Calculated properties

When Cu1 Hf1 Ni1 Zn1 (space group F-43m, no. 216) is calculated with r2SCAN meta-GGA, the calculated SOC-corrected band gap is 0.00 eV.

When the (001) facet of CrB-type tungsten monoboride (WB termination above WB) is calculated with r2SCAN meta-GGA, the out-of-plane displacement of outer tungsten atoms (positive away from the slab centre) is -0.14 Å and the out-of-plane displacement of outer boron atoms (positive away from the slab centre) is -0.01 Å.

When V(La)–Mg(Al) in rhombohedral lanthanum aluminium oxide (space group R-3c, no. 167) is calculated with HSE06 hybrid DFT (remark: the host may rearrange around Mg_Al–v_La(+1); a lower state of Mg_Al–v_La(+1) may be missing), the binding energy of the complex (positive means attraction) for Mg(Al)[0] + V(La)[+1] ⇌ (Mg(Al)–V(La))[+1] is 1.68 eV.

When ZrW3Fe8 (space group P3m1) is calculated with r2SCAN meta-GGA, the average Bader volume of Zr is 12.8 Å3, the average Bader volume of W is 17.3 Å3 and the average Bader volume of Fe is 12.0 Å3.

We ran r2SCAN meta-GGA on Lu(Sc) in rock-salt scandium monoselenide (space group Fm-3m, no. 225) (1-in-16 replacement) and found that its density of states within about 0.4 eV of the Fermi energy is 0.623 states/eV per atom.

We ran r2SCAN meta-GGA on Cd(In)–C(P) in zinc-blende indium monophosphide (space group F-43m, no. 216) (remark: C_P–Cd_In(+2) can rearrange into a lower defect; the host may rearrange around C_P–Cd_In(+2); C_P–Cd_In can rearrange into a lower defect) and found that its (+2/−1) thermodynamic transition level above the valence band edge is -0.19 eV.

When Ba1 In1 Li1 O3 (space group P2_1/m, no. 11) is calculated with r2SCAN meta-GGA, the energy above the hull (EAH) is 7 meV/atom, the atomisation energy per atom is 4.65 eV atom⁻¹ and the calculated density is 5.99 g/cm3.

When Bi1 Ir2 O6 (space group P-31m, no. 162) is calculated with HSE06 hybrid DFT (remark: not the ground state), the density of states within about 0.4 eV of the Fermi energy is 0.196 states/eV per atom, the spin polarization P close to the Fermi level is -64.43 % and the largest single-site spin moment (m_max) is 0.700 Bohr magnetons.

When Na2TlMoF6 (space group P21/c) is calculated with r²SCAN+U shifted to the HSE06 gap, the n(589 nm, E ⊥ ab) is 1.64, the refractive index for 589 nm light polarised parallel to the b-axis is 1.65 and the index of refraction along a at a wavelength of 589 nm is 1.67.

When In1 La14 Sn1 (space group P4/mmm, no. 123) is calculated with r2SCAN meta-GGA, the DOS(EF) (with SOC) is 1.05 per eV per atom.

We ran r²SCAN+rVV10 with HSE06 band edges on ZnSnP2(100)/Sr2TiO4(001) and found that its valence band lineup (ZnSnP2 measured from Sr2TiO4) is 2.55 eV and its conduction band lineup (ZnSnP2 measured from Sr2TiO4) is 0.73 eV.

When C(i)–Pt(Si) in diamond cubic elemental silicon is calculated with HSE06 hybrid DFT (remark: Pt_Si–C_i(0) can rearrange into a lower defect; the host may rearrange around Pt_Si–C_i(0); Pt_Si–C_i can rearrange into a lower defect), the binding energy of the complex (positive means attraction) for Pt(Si)[0] + C(i)[0] ⇌ (Pt(Si)–C(i))[0] is 1.63 eV.